DFT results

compound, functional, remark, result
Cmcm SrSn(001) on I-42m NiSi3P4(101), r²SCAN+rVV10, this method failed a lab check: work of separation, work of separation (WoS) 1.58 J m⁻²
Pm-3m HoRh(110) on I41/amd YSi2(001), r²SCAN+rVV10, -, work of separation (WoS) 2.60 J m⁻²; minimum atom–atom distance between film and substrate 2.28 Å; work function of the film minus that of the substrate -0.70 eV
Pt3Sn (111) in contact with TaSi2 (10−11), r²SCAN+rVV10, this method failed its lab check, interfacial cleavage energy 3.51 J m⁻²; adhesion work (no more than twice the surface energy of the metal) 3.42 J m⁻²; equilibrium contact angle 0 °
Pnma BaH2(001) on Pm-3m BaSnO3(100), r²SCAN+rVV10, -, work of separation (WoS) 1.71 J m⁻²; minimum atom–atom distance between film and substrate 1.78 Å; interfacial dipole -0.780 eV
P63/m Nb3S4 (11-20)/P4/nmm BaHI (001) interface, r²SCAN+rVV10, this method failed a lab check: work of separation, work of separation (WoS) 0.231 J m⁻²
R-3c LaAlO3 (11-20)/Ia-3 Y2O3 (110) interface, r²SCAN+rVV10, -, work of separation (WoS) 1.54 J m⁻²; minimum atom–atom distance between film and substrate 2.19 Å; interfacial dipole 1.88 eV
P-4m2 AlGaAs2(100) [zincblende (110)] on Cc Cu2GeSe3(010), r²SCAN+rVV10, -, work of separation (WoS) 1.62 J m⁻²; minimum atom–atom distance between film and substrate 2.34 Å; interfacial dipole -0.374 eV
P-31m CaSb2O6 (10-12)/P-31m BaSb2O6 (10-12) interface, r²SCAN+rVV10, -, work of separation (WoS) 2.56 J m⁻²; minimum atom–atom distance between film and substrate 1.99 Å; interfacial dipole 0.294 eV
F-43m GaSb (110)/F-43m BAs (110) interface, r²SCAN+rVV10, -, work of separation (WoS) 1.28 J m⁻²; minimum atom–atom distance between film and substrate 2.14 Å; interfacial dipole -0.86 eV
R-3m BaTiF6 (11-20)/R-3c Ga2O3 (0001) interface, r²SCAN+rVV10, -, work of separation (WoS) 0.49 J m⁻²; minimum atom–atom distance between film and substrate 1.99 Å; interfacial dipole -0.76 eV
Fm-3m Pd (100)/I4/mmm Ba2ZnN2 (001) interface, r²SCAN+rVV10, this method failed a lab check: work of separation, work of separation (WoS) 1.61 J m⁻²
I4/mmm MoSi2 (001)/Pnma NiSi (001) interface, r²SCAN+rVV10, -, work of separation (WoS) 3.08 J m⁻²; minimum atom–atom distance between film and substrate 2.27 Å; work function of the film minus that of the substrate 0.02 eV
I-43d Th3P4 (110)/F-43m AlSb (110) interface, r²SCAN+rVV10, -, work of separation (WoS) 1.27 J m⁻²; minimum atom–atom distance between film and substrate 2.30 Å; interfacial dipole -0.50 eV
bilayer AlTe, r²SCAN+rVV10, this method failed a lab check: work of separation, reversible work of separation per unit interface area 0.218 J m⁻²
Fm-3m Co (100)/I-42m Zr3GeO8 (001) interface, r²SCAN+rVV10, this method failed a lab check: work of separation, work of separation (WoS) 1.58 J m⁻²
Pm-3m TbMg (100)/Fm-3m Ag (100) interface, r²SCAN+rVV10, -, work of separation (WoS) 2.18 J m⁻²; minimum atom–atom distance between film and substrate 2.76 Å; work function of the film minus that of the substrate -1.39 eV
Fm-3m NbN(100) on Pnma GaO2H(100), r²SCAN+rVV10, this method failed a lab check: work of separation, work of separation (WoS) 1.28 J m⁻²
Fm-3m BaF2 (110)/Fd-3m Ca2Ta2O7 (110) interface, r²SCAN+rVV10, -, work of separation (WoS) 0.573 J m⁻²; minimum atom–atom distance between film and substrate 2.02 Å; interfacial dipole -1.09 eV
Fm-3m LiF (100)/I-43m Ca4Al6O13 (100) interface, r²SCAN+rVV10, -, work of separation (WoS) 0.538 J m⁻²; minimum atom–atom distance between film and substrate 1.84 Å; interfacial dipole -0.544 eV
Li (110) in contact with B-terminated VB2 (0001), r²SCAN+rVV10, -, interfacial cleavage energy 3.68 J m⁻²; adhesion work (no more than twice the surface energy of the metal) 1.10 J m⁻²; equilibrium contact angle 0 °; interlayer distance at the interface 1.54 Å
Fm-3m Pd (110)/Pm-3n V3Sb (110) interface, r²SCAN+rVV10, -, work of separation (WoS) 5.96 J m⁻²; minimum atom–atom distance between film and substrate 2.35 Å; work function of the film minus that of the substrate 0.908 eV
I41/amd ScPO4 (100)/I41/amd HfSiO4 (100) interface, r²SCAN+rVV10, -, work of separation (WoS) 2.36 J m⁻²; minimum atom–atom distance between film and substrate 2.08 Å; interfacial dipole 0.00103 eV
Cmcm FeAl6(111) on P-3m1 MgI2(0001), r²SCAN+rVV10, this method failed a lab check: work of separation, work of separation (WoS) 0.222 J m⁻²
P21/c MoO2 (010)/Pnma BaCO3 (001) interface, r²SCAN+rVV10, this method failed a lab check: work of separation, work of separation (WoS) 0.339 J m⁻²
I-42m Cu2ZnSiTe4 (001)/F-43m CdSe (100) interface, r²SCAN+rVV10, -, work of separation (WoS) 0.919 J m⁻²; minimum atom–atom distance between film and substrate 2.40 Å; interfacial dipole -0.529 eV
P21/m MoTe2 (001)/R-3 BaSnF6 (11-20) interface, r²SCAN+rVV10, this method failed a lab check: work of separation, work of separation (WoS) 0.226 J m⁻²
W (110) in contact with YAlO3 (001), r²SCAN+rVV10, this method failed a lab check: a work of adhesion's change between two substrates, interfacial cleavage energy 1.95 J m⁻²; adhesion work (no more than twice the surface energy of the metal) 1.95 J m⁻²; equilibrium contact angle 120 °
Fm-3m Au (111)/Imma BaAg2 (011) interface, r²SCAN+rVV10, -, work of separation (WoS) 1.73 J m⁻²; minimum atom–atom distance between film and substrate 2.78 Å; work function of the film minus that of the substrate 2.95 eV
Pnnm NiSb2 (010)/R-3m Sb (0001) interface, r²SCAN+rVV10, -, work of separation (WoS) 0.54 J m⁻²; minimum atom–atom distance between film and substrate 3.05 Å; work function of the film minus that of the substrate 0.64 eV
Ta(110) on Ta-ended Ta2N(10−11) (ε-Fe2N structure), r²SCAN+rVV10, -, interfacial cleavage energy 4.63 J m⁻²; adhesion work (no more than twice the surface energy of the metal) 4.63 J m⁻²; equilibrium contact angle 51.7 °; interlayer distance at the interface 1.77 Å
P-4m2 InGaP2 (112) [zincblende (110)]/F-43m ScPtSb (110) interface, r²SCAN+rVV10, -, work of separation (WoS) 1.32 J m⁻²; minimum atom–atom distance between film and substrate 2.42 Å; interfacial dipole 0.39 eV
Pnma Ba3GeO (010)/I-42m Cu2WS4 (001) interface, r²SCAN+rVV10, -, work of separation (WoS) 0.78 J m⁻²; minimum atom–atom distance between film and substrate 3.09 Å; interfacial dipole -2.47 eV